KGdC2O6 (space group C2/c)
functional: r2SCAN meta-GGA
unit cell volume (40 atoms): 534.0 Å³

GaZn2Cu (space group Pmm2)
functional: DFT (PBEsol)
cell volume V: 54.72 Å³
number of atoms in the cell: 4

L12-ordered Pt3Ni
functional: SevenNet-0 (machine-learned potential)
remark: not the ground state
unit-cell volume: 58.25 Å³
number of atoms in the cell: 4
volume per atom: 14.56 Å³

InTlCaBr4 (space group Cm)
functional: SevenNet-l3i5 (machine-learned potential)
unit cell volume (Z = 2): 519.8 Å³

Cd2PbSrO2S2 (space group P3m1)
functional: rev-vdW-DF2
unit cell volume (Z = 1): 178.6 Å³

Al4Mo2O9 (space group P-3c1)
functional: r2SCAN+U
cell volume (30 atoms): 288.6 Å³

SnTi2CaO6 (space group Pmm2)
functional: HSE06 hybrid DFT
volume of the conventional unit cell (Z = 1): 133.1 Å³

ScNiAl2 (space group Cmcm)
functional: r2SCAN meta-GGA
volume of the unit cell (Z = 4): 252.4 Å³

AlLiSi7As2 (space group P-3m1)
functional: r2SCAN meta-GGA
unit cell volume (Z = 2): 457.8 Å³

ScLaSi2B2O10 (space group Pc)
functional: HSE06 hybrid DFT
volume of the conventional unit cell (32 atoms): 339.2 Å³

Ir2O5 (space group C2/c)
functional: r2SCAN+rVV10
cell volume V: 292.9 Å³
number of formula units Z: 4
volume per atom: 10.46 Å³

Bi2Li2SrBaTe6 (space group Pm)
functional: HSE06 hybrid DFT
volume of the unit cell: 405.8 Å³
number of formula units Z: 1